crystal  symmetry  theory  remark  result
AlB2-type magnesium diboride  -  r2SCAN  -  cell volume (Z = 1) 28.65 Å³
LaAgO$_3$  #221  WC  -  cell volume (Z = 1) 65.88 Å³
Li6Mn3Sn5O16  P2/m  r2SCAN+U  -  cell volume 338.1 Å³; number of atoms in the cell 30
Ta$_4$Ag  #139  EAM (force field)  -  cell volume (10 atoms) 182.1 Å³
Zn4SeTe3  P-4m2  Stillinger-Weber (force field)  -  cell volume 215.6 Å³; number of atoms in the cell 8
WMoS$_2$Se$_2$  #160  PBE+D3(BJ)  -  cell volume (hexagonal axes) 333.1 Å³; number of formula units Z 3
TaC$_2$  #191  PET-MAD-S 1.6 (machine-learned potential)  doubtful: it relaxed to a cell whose proportions differ from the given one's by over 8%  cell volume 25.60 Å³; number of atoms in the cell 3
BaLu2As2  I4/mmm  HSE06  -  cell volume (Z = 2) 295.2 Å³
Cu$_8$Ga$_7$BO$_{16}$  #1  r2SCAN  -  cell volume (32 atoms) 367.4 Å³
Cu2Mo2O7  P-1  PET-MAD-S 1.6 (machine-learned potential)  -  cell volume 269.0 Å³; number of atoms in the cell 22; volume per atom 12.23 Å³
CoPtPdNi  #119  r2SCAN  doubtful: the cell isn't fully relaxed  cell volume 105.1 Å³; number of atoms in the cell 8
HfSi$_5$Ge$_6$  #115  PET-OMAD-S (machine-learned potential)  -  cell volume (Z = 1) 266.4 Å³
CdZnMnTe$_3$  #44  r2SCAN+rVV10  -  cell volume (12 atoms) 373.1 Å³
ordered AlP$_{0.5}$As$_{0.5}$  #115  PBE  -  cell volume 177.7 Å³; number of atoms in the cell 8; volume per atom 22.21 Å³
Au13Ga2  P-1  r2SCAN  -  cell volume 269.2 Å³; number of formula units Z 1
BiZnAsO  #166  SevenNet-0 (machine-learned potential)  -  cell volume (hexagonal axes, 24 atoms) 467.3 Å³
Mg$_2$Cu$_3$Zn  #166  r2SCAN  -  cell volume (hexagonal axes) 259.0 Å³; number of atoms in the cell 18; volume per atom 14.39 Å³
Pb$_3$Ir$_2$Te$_3$  #148  r2SCAN+rVV10  -  cell volume (hexagonal axes, 96 atoms) 2614 Å³
Gd$_4$Al$_4$O$_{11}$  #6  r2SCAN  -  cell volume (19 atoms) 206.0 Å³
Zr$_8$ZnCdGa$_2$  #89  PET-OMAD-S (machine-learned potential)  -  cell volume (12 atoms) 241.5 Å³
Ti$_2$WAu  #225  r2SCAN  -  cell volume (16 atoms) 257.1 Å³
gallium monoarsenide  #157  r2SCAN+rVV10  -  cell volume 1618 Å³; number of formula units Z 35
Au$_3$Ga  #64  r2SCAN  -  cell volume (32 atoms) 549.1 Å³
B$_6$N$_5$As  #8  r2SCAN  -  cell volume (Z = 2) 170.0 Å³; volume per atom 7.084 Å³
Eu2GeO4  I4/mmm  r2SCAN+rVV10  -  cell volume (Z = 2) 178.1 Å³; volume per atom 12.72 Å³
ordered Hf$_{0.5}$Zr$_{0.5}$N  #194  PBEsol  -  cell volume 92.97 Å³; number of atoms in the cell 8
Sc6ZnGa  Fm-3m  r2SCAN  -  cell volume (32 atoms) 676.2 Å³
samarium oxide bromide  #129  HSE06  doubtful: it relaxed to a cell whose proportions differ from the given one's by over 8%  cell volume 138.4 Å³; number of formula units Z 2; volume per atom 23.07 Å³
HoAgS$_2$  #96  r2SCANh  -  cell volume 713.3 Å³; number of atoms in the cell 32
Sn$_3$SiGe$_4$  #42  GFN1-xTB (tight binding)  -  cell volume 838.1 Å³; number of formula units Z 4
Ca$_6$Mg$_2$CN  #123  r2SCAN  -  cell volume (Z = 1) 262.7 Å³
Zr$_3$Mo  #129  LDA  -  cell volume (Z = 2) 157.1 Å³; volume per atom 19.64 Å³